HSE06+D3 gives NbO2I in P21/m a theoretical bandgap energy of 1.72 eV.
HSE06 hybrid DFT predicts that ScCrN2 in R-3m has a theoretical bandgap energy of 2.47 eV.
HSE06 hybrid DFT gives Cs2S in P6_3/mmc a theoretical bandgap energy of 3.24 eV.
HSE06 hybrid DFT predicts that CuGaAlSbTe2 in Imm2 has a theoretical bandgap energy of 0.96 eV.
HSE06 hybrid DFT predicts that NiTi2S4 in Cm has a theoretical bandgap energy of 0.21 eV.
HSE06 hybrid DFT predicts that CsInO2 in I-42d has a theoretical bandgap energy of 3.41 eV.
HSE06 with spin-orbit coupling gives K2LaBiTe4 in P2/m a theoretical bandgap energy of 1.40 eV.
SCAN predicts that BaF6Ti in R-3m has a theoretical bandgap energy of 5.04 eV.
r2SCANh gives rock-salt SrS in Fm-3m a theoretical bandgap energy of 3.43 eV. Experimentally, SrS (Fm-3m) has a band gap of 4.3 eV (rock salt, indirect).
HSE06 hybrid DFT gives AlO4P in C2/c a theoretical bandgap energy of 7.49 eV. Experimentally, AlO4P (phase not stated) has an optical gap of 8.1 eV.
HSE06 hybrid DFT gives KF in Fm-3m a theoretical bandgap energy of 8.36 eV. Measurements on it find a band gap of 11.0 eV (rock-salt, approximate).
HSE06@PBE gives CsRbO in F-43m a theoretical bandgap energy of 3.10 eV.
DFT (PBEsol) gives an isolated sheet of GeSe a theoretical bandgap energy of 0.86 eV.
RPBE predicts that Ga2Ni in P-3m1 has a theoretical bandgap energy of 0.00 eV.
DFT (PBEsol) gives pyrite-type RuS2 in Pa-3 a theoretical bandgap energy of 0.50 eV. In experiments on it, the band gap is 1.4 eV.
G0W0 with spin-orbit coupling predicts that Li4Pt3O8 in C2/m has a theoretical bandgap energy of 3.12 eV.
HSE06 hybrid DFT gives BaGe2Se5 in Fd-3m a theoretical bandgap energy of 2.36 eV.
HSE06 hybrid DFT gives F2O4Sr2W in P-1 a theoretical bandgap energy of 6.50 eV.
G0W0 with spin-orbit coupling predicts that BaCaTe2 in R-3m has a theoretical bandgap energy of 2.70 eV.
GW (G0W0 from PBE) gives F6NaRb2Rh in Fm-3m (on the lattice of K2NaRhF6) a theoretical bandgap energy of 5.72 eV.
r2SCAN meta-GGA predicts that CaPd2Sc in P4/mmm has a theoretical bandgap energy of 0.00 eV.
GW (G0W0 from PBEsol) gives Cu2O in Pn-3m (+1.5% uniaxial strain along [001]) a theoretical bandgap energy of 1.21 eV. Experimentally, unstrained Cu2O (cuprite, Pn-3m) has a band gap of 2.06 eV.
DFT (PBE) predicts that B1 MgO (at 3 GPa) has a theoretical bandgap energy of 4.69 eV. When MgO (Fm-3m) at ambient pressure is measured, the band gap is 7.8 eV (direct).
GW (G0W0 from r2SCAN) gives Ag2HNaS2 in P3m1 (start: r²SCAN) a theoretical bandgap energy of 1.47 eV.